Simulation summary

KGe3As3 (Pbam, #55) | r2SCAN | cell volume: 764.4 Å³ | number of atoms in the cell: 28
MgLaGe2 (P4/mmm, #123) | SCAN | cell volume: 90.32 Å³ | number of formula units Z: 1
tetragonal LaOF (P4/nmm) | PBE | cell volume: 97.90 Å³ | number of atoms in the cell: 6
Cu2CdGeSSe3 (Cm, #8) | PBEsol | cell volume (Z = 2): 348.1 Å³
AlB2-type TaB2 (P6/mmm, #191) | MACE-MPA-0 (a learned potential that was trained on PBE), at its own relaxed structure and not DFT's | cell volume: 27.66 Å³ | number of atoms in the cell: 3
LaNi4Si (Cmmm, #65) | MACE-MPA-0 (machine-learned potential) | cell volume (12 atoms): 172.2 Å³ | volume per atom: 14.35 Å³
PdGa (Pm-3m) | rSCAN | cell volume: 29.03 Å³ | number of atoms in the cell: 2
AgBiAsCl (R3m, #160) | LDA | cell volume (hexagonal axes): 279.5 Å³ | number of atoms in the cell: 12
wurtzite CdSe (P6_3mc, #186) | PBE0 | cell volume (Z = 2): 115.9 Å³ | volume per atom: 28.98 Å³
zinc-blende BeSe (F-43m, #216) | BEEF-vdW | cell volume (8 atoms): 140.4 Å³ | volume per atom: 17.55 Å³
LaSnP2 (P4/mmm, #123) | SCAN | cell volume: 101.9 Å³ | number of formula units Z: 1 | volume per atom: 25.47 Å³
TiAgCu4 (F-43m, #216) | PBEsol | cell volume: 310.8 Å³ | number of atoms in the cell: 24
Ti2Pt3Ga (P4/mmm, #123) | HSE06 | cell volume: 92.54 Å³ | number of formula units Z: 1 | volume per atom: 15.42 Å³
YNiHgGe2 (I-4m2) | r2SCAN | cell volume: 185.9 Å³ | number of atoms in the cell: 10 | volume per atom: 18.59 Å³
TiMo (Pm-3m, #221) | PBEsol | cell volume: 30.52 Å³ | number of formula units Z: 1
In2AlSb3 (I-4m2) | PBE+D3(BJ) | cell volume: 397.7 Å³ | number of formula units Z: 2
PbWSe4 (P2/m) | rev-vdW-DF2 | cell volume: 147.7 Å³ | number of atoms in the cell: 6
MoCr2Si6 (C222, #21) | r2SCAN | cell volume: 220.0 Å³ | number of formula units Z: 2 | volume per atom: 12.22 Å³
BaLa2Zn3 (P4/mmm, #123) | r2SCAN | cell volume (6 atoms): 171.7 Å³
Cu2InGa5As4S4 (P-4m2, #115) | r2SCAN | cell volume: 341.0 Å³ | number of formula units Z: 1
In2AlP3 (Cc, #9) | MACE-MPA-0+D3(BJ) (machine-learned potential) | cell volume (24 atoms): 572.4 Å³
alpha-NiMoO4 (C2/m) | r2SCAN+rVV10 | cell volume (48 atoms): 576.8 Å³
BaHgS2 (Pmc21) | r2SCANh | cell volume: 453.9 Å³ | number of formula units Z: 4
MgSn2 (R-3m, #166) | r2SCAN+rVV10 | cell volume (hexagonal axes, Z = 3): 244.9 Å³